First-principles data

Li3Cr2NpS6 [C2/m]
functional: r2SCAN shifted to the HSE06 gap
calculated onset above band gap: 0.07 eV
onset of direct absorption at 10 per μm: 1.86 eV
direct absorption at 589 nm: 25 per μm
efficiency of an ideal solar cell 0.5 μm thick by direct absorption: 28.3 %

Cu4NiS7Si2 [P1, No. 1]
functional: r2SCAN shifted to the HSE06 gap
calculated onset above band gap: 0.11 eV
onset of direct absorption at 10 per μm: 1.82 eV
direct absorption at 589 nm: 29 per μm
efficiency of an ideal solar cell 0.5 μm thick by direct absorption: 27.3 %

K3PaSr2Te6 [C2/m, No. 12]
functional: r2SCAN+rVV10 shifted to the HSE06 gap
calculated onset above band gap: 0.20 eV
onset of direct absorption at 10 per μm: 2.62 eV
direct absorption at 589 nm: 0.00 per μm
efficiency of an ideal solar cell 0.5 μm thick by direct absorption: 13.0 %

disodium sulfide (Na2S) [P6_3/mmc, No. 194]
functional: r2SCAN shifted to the HSE06 gap
calculated onset above band gap: 0.12 eV
onset of direct absorption at 10 per μm: 4.21 eV
direct absorption at 589 nm: 0.00 per μm
efficiency of an ideal solar cell 0.5 μm thick by direct absorption: 5.8 %

Cr8Mn3NiS16 [R3m, No. 160]
functional: r2SCAN shifted to the HSE06 gap
calculated onset above band gap: 0.22 eV
onset of direct absorption at 10 per μm: 2.00 eV
direct absorption at 589 nm: 23 per μm
efficiency of an ideal solar cell 0.5 μm thick by direct absorption: 23.7 %

AuCsCu2S2 [C2/m, No. 12]
functional: r2SCAN+rVV10 shifted to the HSE06 gap
calculated onset above band gap: 0.55 eV
onset of direct absorption at 10 per μm: 2.99 eV
direct absorption at 589 nm: 0.00 per μm
efficiency of an ideal solar cell 0.5 μm thick by direct absorption: 4.8 %

LiMn3O8Zn2 [C2/m, No. 12]
functional: r2SCAN+U shifted to the HSE06 gap
calculated onset above band gap: 0.58 eV
onset of direct absorption at 10 per μm: 3.81 eV
direct absorption at 589 nm: 0.00 per μm
efficiency of an ideal solar cell 0.5 μm thick by direct absorption: 8.8 %

MnO6PdY2 [P2_1/c, No. 14]
functional: r2SCAN+U shifted to the HSE06 gap
calculated onset above band gap: 0.26 eV
onset of direct absorption at 10 per μm: 2.11 eV
direct absorption at 589 nm: 9.7 per μm
efficiency of an ideal solar cell 0.5 μm thick by direct absorption: 19.1 %

LaO20Zr9 [P1, No. 1]
functional: r2SCAN shifted to the HSE06 gap
calculated onset above band gap: 0.09 eV
onset of direct absorption at 10 per μm: 6.13 eV
direct absorption at 589 nm: 0.00 per μm
efficiency of an ideal solar cell 0.5 μm thick by direct absorption: 13.8 %

CrO4Zr [P2/c, No. 13]
functional: r2SCAN+U shifted to the HSE06 gap
calculated onset above band gap: 0.01 eV
onset of direct absorption at 10 per μm: 3.00 eV
direct absorption at 589 nm: 0.00 per μm
efficiency of an ideal solar cell 0.5 μm thick by direct absorption: 15.8 %

ClINi [C2/m, No. 12]
functional: r2SCAN+U+rVV10 shifted to the HSE06 gap
calculated onset above band gap: 0.68 eV
onset of direct absorption at 10 per μm: 3.31 eV
direct absorption at 589 nm: 0.00 per μm
efficiency of an ideal solar cell 0.5 μm thick by direct absorption: 4.1 %

Ag2Ba2CaCuF14 [C2/c, No. 15]
functional: r2SCAN shifted to the HSE06 gap
calculated onset above band gap: 0.01 eV
onset of direct absorption at 10 per μm: 0.90 eV
direct absorption at 589 nm: 15 per μm
efficiency of an ideal solar cell 0.5 μm thick by direct absorption: 23.7 %